First-principles data

Q: What does DFT (PBEsol) give for LiCdBN2 (I-4m2)?
A: The volume of the unit cell is 145.5 Å³ and the number of formula units Z is 2.

Task: estimate the MACE-MPA-0 (machine-learned potential) result for BGaP₂ (P4̄m2, No. 115).
Answer: unit-cell volume (Z = 1) 62.31 Å³

Q: What does DFT (r2SCAN) give for δ-TiH2 (Fm-3m)?
A: The volume of the unit cell (Z = 4) is 85.45 Å³.

Q: What does DFT (r2SCAN) give for LuO₇Rb₃Si₂ (P6₃/mmc, No. 194)?
A: The volume of the conventional unit cell is 409.2 Å³, the number of atoms in the cell is 26 and the volume per atom is 15.74 Å³.

Q: What does DFT (PBEsol) give for LiNaNbO₆Ta (R3, No. 146)?
A: The unit cell volume (hexagonal axes) is 339.3 Å³ and the number of formula units Z is 3.

Task: estimate the hybrid DFT (HSE06) result for SrLa₂H₈ (strontium lanthanum hydride) (Immm, No. 71).
Answer: unit cell volume 267.5 Å³ and number of atoms in the cell 22

Q: What does hybrid DFT (HSE06) give for HfS (I41md)?
A: The volume of the unit cell is 136.1 Å³ and the number of atoms in the cell is 8.

Q: What does DFT (r2SCAN) give for cobalt disulfide (CoS₂) (Pnma, No. 62)?
A: The unit cell volume is 349.2 Å³ and the number of atoms in the cell is 24.

Q: What does SevenNet-l3i5 (machine-learned potential) give for TiMnPt2 (I4/mmm)?
A: The unit cell volume (Z = 2) is 121.8 Å³.

Task: estimate the r2SCAN+SOC result for Hf₂W intermetallic (I4/mmm, No. 139).
Answer: cell volume V 119.4 Å³ and number of atoms in the cell 6

Task: estimate the r2SCAN+rVV10 result for Ge₄TeTh₅ (Immm, No. 71).
Answer: conventional cell volume 575.0 Å³ and number of atoms in the cell 20

Task: estimate the MACE-MPA-0 (machine-learned potential) result for MnFeCo intermetallic (I4mm, No. 107).
Answer: cell volume V (6 atoms) 67.15 Å³

Task: estimate the DFT (PBEsol) result for W₄Ru₂CoCu intermetallic (Amm2, No. 38).
Answer: volume of the unit cell 222.7 Å³ and number of formula units Z 2

Q: What does DFT (LDA) give for Cd₅S₅SeZn (P2, No. 3)?
A: The volume of the unit cell (Z = 1) is 285.8 Å³ and the volume per atom is 23.82 Å³.

Q: What does DFT (r2SCAN) give for face-centered cubic silver?
A: The volume of the conventional unit cell (4 atoms) is 69.28 Å³.

Task: estimate the DFT (PBE) result for delafossite InAgO2 (R-3m).
Answer: unit cell volume (hexagonal axes) 187.0 Å³ and number of formula units Z 3

Q: What does SevenNet-0 (machine-learned potential) give for MgMn₂S₄ (magnesium manganese sulfide) (Fd3̄m, No. 227)?
A: The unit cell volume is 1090 Å³ and the number of formula units Z is 8.

Task: estimate the PET-MAD-S 1.6 (machine-learned potential) result for HfGa₅ intermetallic (Cmmm, No. 65).
Answer: cell volume (Z = 2) 204.2 Å³

Task: estimate the r2SCAN+D4 result for Mg₂CdZnO₄ (magnesium cadmium zinc oxide) (R3m, No. 160).
Answer: unit cell volume (hexagonal axes, 24 atoms) 245.6 Å³

Task: estimate the PET-OMat-S (machine-learned potential) result for GaSc₅N₆ (gallium scandium nitride) (P6̄m2, No. 187).
Answer: unit cell volume (Z = 1) 159.3 Å³

Q: What does DFT (PBE) give for Ba₄LaSbSe₄ (P4/nmm, No. 129)?
A: The unit cell volume is 729.8 Å³, the number of formula units Z is 2 and the volume per atom is 36.49 Å³.

Q: What does r2SCAN+D3(BJ)-ATM give for SSe₃Sr₄ (Pmmm, No. 47)?
A: The conventional cell volume is 236.9 Å³ and the number of atoms in the cell is 8.

Q: What does DFT (LDA) give for Rb2PdO2 (Immm)?
A: The cell volume V is 167.1 Å³ and the number of atoms in the cell is 10.

Task: estimate the r2SCAN+rVV10 result for RhReAs2Te2 (P21212).
Answer: unit cell volume (Z = 2) 243.5 Å³

Task: estimate the OFR2 result for WPd₂ intermetallic (Immm, No. 71).
Answer: cell volume (6 atoms) 87.93 Å³

Task: estimate the DFT (LDA) result for KLaSn₂O₆ (potassium lanthanum tin oxide) (Imm2, No. 44).
Answer: cell volume V 256.7 Å³ and number of formula units Z 2

Q: What does DFT (r2SCAN) give for Sc₈Ru₆CoRh intermetallic (Cmmm, No. 65)?
A: The unit-cell volume (32 atoms) is 519.1 Å³ and the volume per atom is 16.22 Å³.

Task: estimate the DFT (r2SCAN) result for As₃FO₁₂Sn₅ (P6₃/m, No. 176).
Answer: cell volume 663.6 Å³ and number of formula units Z 2

Task: estimate the SevenNet-l3i5 (machine-learned potential) result for SSeZn₂ (P4̄m2, No. 115).
Answer: cell volume 87.66 Å³ and number of formula units Z 1

Q: What does DFT (PBEsol) give for GeNSr₂Zn (P2₁/m, No. 11)?
A: The volume of the conventional unit cell (Z = 2) is 226.1 Å³.

Task: estimate the MS2 result for ZrWAg (P4/nmm) (remark: doubtful: it relaxed to a cell whose proportions differ from the given one's by over 8%).
Answer: volume of the conventional unit cell 109.6 Å³ and number of formula units Z 2

Q: What does DFT (PBEsol) give for S₄SeTeZn₆ (P3m1, No. 156)?
A: The unit cell volume (12 atoms) is 253.0 Å³.